First-principles data

Within EAM (force field), Pt5Fe4 (space group I4/mmm) is found to have a cell volume (18 atoms) of 234.5 Å³.
Within PBE, B1 magnesia is found to have a cell volume (8 atoms) of 78.35 Å³.
TiZrHfSiO8 (space group P2) was studied in PBEsol, where its cell volume equals 143.3 Å³ and its number of formula units Z equals 1.
Within HSEsol, CdCu2GeSe3Te (space group Cm) is found to have a cell volume of 380.3 Å³, a number of atoms in the cell of 16 and a volume per atom of 23.77 Å³.
Within r2SCAN, Ca3Sb4O12F2 (space group R-3m) is found to have a cell volume (hexagonal axes) of 825.3 Å³ and a number of atoms in the cell of 63.
Pd3K6Br4Cl8 (space group Amm2) was studied in r2SCAN+rVV10, where its cell volume equals 1232 Å³ and its number of formula units Z equals 2.
GaHg2AgS4 (space group I-42m) was studied in r2SCAN, where its cell volume equals 379.5 Å³, its number of formula units Z equals 2 and its volume per atom equals 23.72 Å³.
Al2SiCN2 (space group Cmc2_1) was studied in HSE06, where its cell volume (Z = 4) equals 248.6 Å³ and its volume per atom equals 10.36 Å³.